At the r²SCAN level, CsLuP2O7 [P21/c] shows a magnitude of the Lu quadrupole coupling constant of 457 MHz and a highest pure quadrupole resonance frequency of lutetium of 97.4 MHz.

According to r²SCAN, tetragonal intermetallic Mg2HfSn [P4/mmm] has a bare Drude plasma energy of 5.10 eV, a smallest principal value of unscreened ħω_p of 4.59 eV, a lowest plasmon energy ħω_pl of 13.79 eV, a percentage of solar radiation absorbed by an opaque slab of 45 %, a visible light transmittance of a 10 nm film of 27 % and a hyperbolic window width of 0.00 eV.

At the r²SCAN level, orthorhombic titanium copper boride TiCuB [Cmcm] shows a mean Bader atomic volume of titanium of 9.0 Å³, a mean Bader atomic volume of copper of 13.7 Å³ and a mean Bader atomic volume of boron of 9.7 Å³.

At the r²SCAN+U+rVV10 level, monoclinic potassium calcium vanadium bromide KCaVBr6 [C2/c] shows an enthalpy of formation of -1.7 eV atom⁻¹.

According to r²SCAN with HSE06 band edges, O on F's site in BaAgSF [P4/nmm] (remark: further charges may be stable) has a 0–0 transition energy for electron capture starting from charge state 0 of 2.25 eV.

According to r²SCAN+rVV10 with HSE06 band edges, an O interstitial in hexagonal C3H3InO6 [P6_3] (chemical potentials set by the host's decomposition products) has a formation energy for E_F in the middle of the band gap of 3.35 eV.

According to r²SCAN, orthorhombic intermetallic La6In5Al [Immm] has a number of electrons in occupied 5d states per La atom of 2.2, an occupied La 5d band center relative to the Fermi level of -1.77 eV, a number of electrons in occupied 4f states per La atom of 0.1, an occupied La 4f band center relative to the Fermi level of -1.00 eV, a number of electrons in occupied 5s states per In atom of 1.2 and an occupied In 5s band center relative to the Fermi level of -5.38 eV.

According to r²SCAN+SOC, holes in Bi6Ti3TeO18 [P1] (remark: The holes are so heavy that they may hop rather than move in bands, which the calculation assumes) has a thermopower at 600 K for a doping level of 1e+18 cm⁻³ of 793 μV K⁻¹, a thermopower at 600 K for a doping level of 1e+19 cm⁻³ of 595 μV K⁻¹, a thermopower at 600 K for a doping level of 1e+20 cm⁻³ of 396 μV K⁻¹ and a thermopower at 600 K for a doping level of 1e+21 cm⁻³ of 195 μV K⁻¹.